DFT results

Compound; Symmetry; Case; Functional; Result
Na2SnTeO6; R3; +2% uniaxial strain along [0001]; r2SCAN+D3(BJ)-ATM; "lowest ω_opt(Γ) (< 0 if imaginary) 144.6 cm⁻¹; relative permittivity ε_r (electronic contribution, averaged over directions) 3.071; static refractive index n(0) averaged over directions 1.752; birefringence (n_e − n_o) -0.194"
Ag₅CdHf₆; Cmm2, orthorhombic; -; PET-OMat-S (machine-learned potential); lowest ω_opt(Γ) (< 0 if imaginary) 53.52 cm⁻¹
InLi₂NaP₂; P3̄m1, trigonal; -; GGA-PBEsol; lowest ω_opt(Γ) (< 0 if imaginary) 75.92 cm⁻¹
ordered Zr₀.₅Ti₀.₅Te₂; P2/m, monoclinic; -1% [001] uniaxial strain; HSE06+D3(BJ); lowest ω_opt(Γ) (< 0 if imaginary) 68.92 cm⁻¹
AlHKSb; R3m, rhombohedral; -; PET-MAD-S 1.6 (machine-learned potential); lowest ω_opt(Γ) (< 0 if imaginary) 89.30 cm⁻¹
4H-Ge; -; -0.8% [112̄0] uniaxial strain; GGA-PBEsol; lowest ω_opt(Γ) (< 0 if imaginary) 46.48 cm⁻¹
Hf₂MoN₂Zr; Amm2, orthorhombic; -; GGA-PBEsol; lowest ω_opt(Γ) (< 0 if imaginary) -31.40 cm⁻¹
YRhPtPd; Pmmm; -; HSE; lowest ω_opt(Γ) (< 0 if imaginary) 112.0 cm⁻¹